Computed values

We ran OFR2 on W$_4$BC in Pca2$_1$ ((2+2) SL) (remark: doubtful: it includes the strain energy of another functional's geometry) and found that its formation energy from the elements is -0.1 eV atom⁻¹.
We ran DFT (r2SCAN) on CaScGa in P4/nmm and found that its formation energy from the elements is -0.5 eV atom⁻¹.
When a random alloy of V3Si0.5Sn0.5 in Pm-3n is calculated with DFT (r2SCAN), the formation energy from the elements is -0.3 eV atom⁻¹.
We ran DFT (r2SCAN) on Rh$_2$IrAl$_8$ in Cm and found that its formation energy from the elements is -0.7 eV atom⁻¹.
We ran r2SCAN+rVV10 on Ca$_3$PbSe$_4$ in Cmmm and found that its formation energy from the elements is -1.9 eV atom⁻¹.
We ran DFT (r2SCAN) on CaIrGa6 in P4/mmm and found that its formation energy from the elements is -0.4 eV atom⁻¹.
When IrCo$_7$ in Fm-3m is calculated with rMS-RPBEl, the formation energy from the elements is 0.0 eV atom⁻¹.
When NbV3Ru4 in P4/mmm is calculated with DFT (r2SCAN), the formation energy from the elements is -0.3 eV atom⁻¹.